Computed values

TaWCoAl6 in P2, No. 3; PET-OMat-S (machine-learned potential); formation energy -0.14 eV per atom
Al5N3As2 in I4/mmm, No. 139; DFT (LDA) (remark: doubtful: it includes the strain energy of another functional's geometry); formation energy -0.58 eV per atom
LaAuSi in P-6m2, No. 187; DFT (r2SCAN); formation energy -0.93 eV per atom
LaScPd2 in P4/mmm; hybrid DFT (HSE06) (remark: doubtful: it includes the strain energy of another functional's geometry); formation energy -0.93 eV per atom
TaMoN in P4/nmm; optPBE-vdW; formation energy -0.83 eV per atom
ZrPtS2Se2 in P-3m1; rVV10; formation energy -1.02 eV per atom
C26H42Cl4N4O in P1; r2SCAN+rVV10; formation energy -0.22 eV per atom
BaAu2 in P6/mmm, No. 191; DFT (r2SCAN); formation energy -0.82 eV per atom
LaZrAs2 in R-3m, No. 166; MACE-MPA-0 (machine-learned potential); formation energy -1.34 eV per atom
CsLiVCl6 in P312; r2SCAN+U+rVV10; formation energy -1.66 eV per atom
TaAuAl in I4mm, No. 107; DFT (LDA) (remark: doubtful: it includes the strain energy of another functional's geometry); formation energy -0.26 eV per atom
RbHf2Sb3O12 in R-3c, No. 167; DFT (r2SCAN); formation energy -2.17 eV per atom
stannite Cu2ZnGeS4 in I-42m; DFT (r2SCAN); formation energy -0.56 eV per atom
Pb3Ge12Si in R3m, No. 160; DFT-PBEsol; formation energy 0.17 eV per atom
Pd5Hg in C2/m, No. 12; hybrid DFT (HSE06); formation energy -0.18 eV per atom
La17Cu6CmO36 in C2/m, No. 12; r2SCAN+U; formation energy -3.01 eV per atom